- amorphous zirconium-oxygen (33.3 at.% Zr and 66.7 at.% O), interstitial B (B_i), mean over sites: HSE06 hybrid DFT (remark: this method missed its lab check; a learned potential made the glass; only 1 of 6 sites gave a value) vertical (Franck–Condon) +2 → +3 transition level above the VBM 2.17 eV, vertical trap depth below the conduction band edge for q = +2 → +3 3.11 eV
- amorphous aluminum-hafnium-oxygen (25 at.% Al, 12.5 at.% Hf and 62.5 at.% O), interstitial H (H_i), mean over sites: HSE06 hybrid DFT (remark: this method missed its lab check; a learned potential made the glass; only 3 of 12 sites gave a value) vertical (Franck–Condon) 0 → +1 transition level above the VBM 3.08 eV, vertical trap depth below the conduction band edge for q = 0 → +1 2.60 eV